Calculated properties

When hexagonal Li4Hf2Se3S3 [P-62m] is calculated with DFT-PBE, the total magnetic moment per formula unit is 0.00 μB.

We ran HSE06+D3 on rhombohedral LiTaS2 [R3m] and found that its total magnetic moment per formula unit is 0.00 Bohr magnetons.

We ran DFT-PBEsol on rhombohedral CdRuF6 [R-3] and found that its magnetic moment per formula unit is 2.0 μB.

We ran HLE16 on cubic SrMnIn3 [Pm-3m] and found that its net magnetic moment is 0.00 μB/formula unit.

We ran DFT (r2SCAN) on monoclinic TiGeO4 [P2/c] and found that its magnetic moment is 0.00 μB/formula unit.

When CsMg2SbH2 [P-3m1] is calculated with r²SCAN+rVV10, the magnetic moment is 0.00 μB per formula unit.

We ran DFT (r2SCAN) on L12 LiAl3 and found that its total spin moment is 0.00 μB per formula unit.

When B2 TiTc is calculated with DFT (r2SCAN), the net magnetic moment is 0.00 μB per formula unit.

We ran r²SCAN+U on triclinic NaMgMn2O4 [P-1] and found that its total magnetic moment is 0.00 μB per formula unit.

When monoclinic Zr2W3B3 [C2/m] is calculated with DFT (r2SCAN), the magnetic moment is 0.00 μB/formula unit.

When EuPt2In [P63/mmc] is calculated with DFT-PBE, the magnetic moment is 0.00 μB/formula unit.

When NaLa2RuO6 [P21/c] is calculated with DFT (r2SCAN), the total magnetic moment per formula unit is 0.00 Bohr magnetons.

When FeAmI6 [C2/m] is calculated with r²SCAN+U+rVV10, the total magnetic moment per formula unit is 1.00 Bohr magnetons.

When hexagonal TiBeB [P-6m2] is calculated with DFT (r2SCAN), the total spin moment is 0.00 μB/formula unit.

When Y3Co2B2N3 [I4/mmm] is calculated with DFT (r2SCAN) (remark: the magnetic order is undecided), the magnetic moment is 0.17 μB/formula unit.

We ran DFT (r2SCAN) on tetragonal TiGaAl [I41/amd] and found that its magnetic moment per formula unit is 0.00 μB.

We ran HSE06+D3 on GaSeCl [Pmn21] and found that its magnetic moment is 0.00 μB/formula unit.

We ran DFT-PBEsol on tetragonal Rb2MnCl4 (rubidium tetrachloromanganate(II)) [I4/mmm] (remark: not the ground state) and found that its magnetic moment per formula unit is 5.00 μB.

When tetragonal NaPuMo2O8 [I-4] is calculated with r²SCAN+U, the total magnetic moment is 5.00 μB per formula unit.

When orthorhombic NaDyTi2O6 [Pmn21] is calculated with DFT (r2SCAN) (remark: 4f moments left out), the magnetic moment per formula unit is 0.00 μB.

We ran r²SCAN+rVV10 on monoclinic VSCl [C2/m] and found that its magnetic moment is 2.00 μB per formula unit.

We ran DFT (r2SCAN) on tetragonal Ti5FeOs2O [P4/mmm] (remark: the magnetic order is undecided) and found that its total magnetic moment per formula unit is 0.2 μB.

When cubic LiNi2O4 [P4332] is calculated with r²SCAN+U, the total spin moment per formula unit is 0.00 μB.

We ran AM05 on tetragonal Mn3GaN (manganese gallium nitride) [P4/mmm] (remark: not the ground state) and found that its magnetic moment is 0.00 μB/formula unit.